Calculated properties

crystal  symmetry  method  remark  magnetic moment [μB/formula unit]
Ca₂SnO₄ (dicalcium stannate)  Pmc2₁, orthorhombic  r2SCAN  -  0.00
Cu₁₅IrB₁₆S₃₂  P4̄, tetragonal  r2SCANh  -  0.00
Ce₂MnO₂S₂  C2/m, monoclinic  r2SCAN  -  0.00
CrP₄ (chromium tetraphosphide)  C2/c, monoclinic  PBE  -  0.00
Rb₃La(O₂)₃  P6̄2m, hexagonal  HSE06  -  0.00
CaCu5-type LaCo5  P6/mmm  PBEsol  -  6.94
ScWAs3  Pnma  r2SCAN+rVV10  -  0.00
MnPO4  Pnma  r2SCAN+U  -  0.00
L11 CoPt  -  PBEsol  -  2.14
BaMgSn₂Se₆  P6̄2m, hexagonal  r2SCAN  -  0.00
LaCo₂As₂  I4/mmm, tetragonal  PBE  -  1.63
ilmenite-type TiSnO₃  R3̄, rhombohedral  r2SCAN+rVV10  -  0.00
Co3Al4  R-3m  r2SCAN  the magnetic order is undecided  1.09
CrPd₄Au₄  I4/mmm, tetragonal  HSE06  not the ground state  4.11
Na5Fe3O8  C2/m  r2SCAN  -  0.00
gamma-dinickel orthosilicate  -  Hartree-Fock  other calculations of this phase find no net moment  4.00
cristobalite-type boron orthophosphate  -  PBE0  -  0.00
Cr4Pb2O9F2  C2/m  r2SCAN  another spin order may be lower  8.0
TaWCo₃Cu  R3m, rhombohedral  HSE06  another spin order may be lower  7.62
AgCuF₆  P312, trigonal  r2SCAN+D4  -  0.00
Fe4Pt3Ni  I4/mmm  r2SCAN  another spin order may be lower  13.86
EuPt₃In₂  P6/mmm, hexagonal  PBE  -  6.89
LaW₂SbO₉  C2/c, monoclinic  r2SCAN  -  0.00
BaCe₂AgS₅  I4/mcm, tetragonal  r2SCAN  -  1.00
double perovskite Ba₂MnMoO₆  -  r2SCAN+U  -  0.00
full-Heusler Fe₂TiGe  Fm3̄m, cubic  PBEsol  -  0.00
Eu₆ClF₁₃  P2₁/m, monoclinic  r2SCAN  the magnetic order is undecided  40.0
AgZn₅  P6̄2m, hexagonal  PBEsol  -  0.00
Sc4RuIr3  Im-3m  r2SCAN  -  0.00
rutile-type manganous fluoride  -  r2SCAN  -  0.00
ScInGaCrO₆  R3, rhombohedral  PBEsol+U+SOC  another spin order may be lower  3.0
Ta₂WCr  Fm3̄m, cubic  r2SCAN  -  0.00